crystal  space group  functional  unit cell volume [Å³]  number of formula units Z
Cd3Zn6Al2S11  P31m, trigonal  r2SCAN+rVV10  461.3  1